| Compound | Space group | Case | Theory | Remark | Result |
|---|---|---|---|---|---|
| Mo3NiPt2 (100) | Pmmn, no. 59 | ISPIN = 1 | r²SCAN | - | workfunction 5.0 eV |
| PdP2 | C2/c, no. 15 | missing phosphorus atom (v_P) | r2SCAN with HSE06 band edges | further charges may be stable | (0/-) charge transition level above the VBM 0.33 eV; (0/-) charge transition level below the CBM 0.67 eV |